Calculated properties

KPH2S4 (I222) | DFT (r2SCAN) | cell volume V (16 atoms): 322.4 Å³
Cs2SrZnBr6 (Fm-3m) | r2SCAN+rVV10 | volume of the unit cell (Z = 4): 1376 Å³
V4CoRh5Pt2 (C2/m) | optPBE-vdW | unit cell volume: 331.2 Å³ | number of atoms in the cell: 24
Cs2Cu2SiTe4 (Ibam) | hybrid DFT (HSE06) | volume of the conventional unit cell: 1203 Å³ | number of atoms in the cell: 36
Al2Si2O7 (C2/m) | r2SCAN+D4 | unit-cell volume (22 atoms): 213.3 Å³
PtCu2 (C2/m) | DFT (LDA) | volume of the conventional unit cell: 147.6 Å³ | number of atoms in the cell: 12
NiCu (Pmmn) | DFT-PBEsol | cell volume: 43.27 Å³ | number of formula units Z: 2 | volume per atom: 10.82 Å³
Pb3SnS4 (Pmn2_1) | MACE-MPA-0 (machine-learned potential) | unit cell volume: 432.5 Å³ | number of atoms in the cell: 16 | volume per atom: 27.03 Å³
PdPtNi2Te8 (C2/m) | r2SCAN+D3(BJ) | volume of the unit cell: 565.1 Å³ | number of atoms in the cell: 24 | volume per atom: 23.54 Å³
Mn4NBr5 (I4_1/a) | r2SCAN+U+rVV10 | volume of the unit cell (40 atoms): 1029 Å³
CeCrF5 (C2/c) | r2SCAN+U | cell volume V (28 atoms): 472.6 Å³
La4RhCu3 (Pmm2) | DFT-PBEsol | unit cell volume (Z = 1): 188.5 Å³ | volume per atom: 23.57 Å³